First-principles data

β-lithium aluminide (Fd-3m) / BLYP / electronic DOS in a window of about ±0.2 eV centered on the Fermi energy 0.179 states/eV per atom / mean carrier speed at the Fermi energy 5.158 10⁵ m/s
Ba3SnO (Imma), at 300 K / r2SCAN+rVV10 / phononic part of the thermal conductivity for heat flow along the crystallographic a axis 0.97 W/(m K) / lattice thermal conductivity along [010] 0.99 W/(m K) / κ_L,c 1.0 W/(m K)
CuGa5Te8 (P-42m) / r2SCAN+rVV10 (remark: without LO-TO splitting) / highest-frequency Γ mode without LO–TO splitting 239 1/cm
LaSmRh4Si4 (Cmmm), -1% biaxial strain in the (010) plane / CHGNet 0.3.0 (machine-learned potential) / ⟨σ_∥⟩ (tension positive) -1.102 GPa
Na3AlCr2Se6 (C2/m) / r²SCAN / mean Bader atomic volume of sodium 9.4 Å^3 / mean Bader atomic volume of aluminum 5.6 Å^3 / mean Bader atomic volume of chromium 10.9 Å^3 / mean Bader atomic volume of selenium 32.3 Å^3
Ca2Ag5Zn4 (Immm) / r²SCAN / bulk resistivity times mean free path along the axis where the product is largest 22.0 ×10⁻¹⁶ Ω m²
TiPtAu (I4mm), (110) surface, 9.4 Å film / HSE (remark: doubtful: it includes the strain energy of another functional's geometry) / γ_surf 1.60 J/m²
ordered GeTe0.8Se0.2 (C2/m) / HSE06+SOC / σ/τ in the direction of maximum conductivity at zero doping and T = 600 K 0.61 ×10¹⁸ per Ω m s / σ/τ in the direction of maximum conductivity at zero doping and T = 900 K 3.5 ×10¹⁸ per Ω m s
Ni2Rh3Pt4 (C2/m) / r2SCAN+SOC / magnetocrystalline anisotropy K 1.88 MJ/m³ / magnetocrystalline anisotropy energy 0.29 meV per magnetic atom / μ₀H_K 9.2 T / dimensionless magnetic hardness (κ) 3.00 / BH_max limit 52 kJ/m³ / spin magnetization μ₀M 0.51 T
ErPdCu4 (F-43m) / r²SCAN / imaginary part of the interband dielectric function at 0.5 eV 87 / imaginary part of the interband dielectric function at 0.75 eV 51 / imaginary part of the interband dielectric function at 1 eV 48 / imaginary part of the interband dielectric function at 1.25 eV 19 / imaginary part of the interband dielectric function at 1.5 eV 14 / imaginary part of the interband dielectric function at 2 eV 14
YAu2Ga2 (P4/nmm) / r²SCAN / modulus of rigidity (G) 27.7 GPa / modulus of elasticity 76.7 GPa / Poisson's ratio (μ) 0.38 / density ρ 10.6 g cm⁻³ / bulk modulus of elasticity 110 GPa / universal anisotropic index 0.56
ScPt(110) [Pm-3m]/Ba2SnO4(001) [I4/mmm] junction / r2SCAN+rVV10 / shortest interatomic distance across the interface 2.05 angstrom / interface dipole barrier 2.84 eV
LiCdIn2Br5 (Cmc2_1) / r2SCAN+rVV10 / minimum Li–Br interatomic distance 2.46 angstrom / minimum Cd–Br interatomic distance 2.76 angstrom / minimum In–Br interatomic distance 3.12 angstrom
Ra2PuTiO6 (Fm-3m) / r2SCAN shifted to the HSE06 gap / absorption threshold for vertical transitions at α = 10 μm⁻¹ 3.71 eV / linear absorption coefficient (direct transitions, 589 nm) 0.00 per μm / theoretical maximum power conversion efficiency of a 0.5 μm thick solar cell from direct absorption 0.9 %
LiCu2SbS4 (I-42m) / HSE / lowest optical phonon frequency at Γ (imaginary shown as negative) 77.23 1/cm
Li2LaTcN4 (Pmn2_1) / r2SCAN shifted to the HSE06 gap / refractive index n (λ → ∞) 2.67 / ε_∞ 7.14 / index of refraction at 589 nm 2.92 / zero-frequency electronic birefringence Δn(0) 0.155 / refractive-index anisotropy at 589 nm 0.224 / V_d 7.6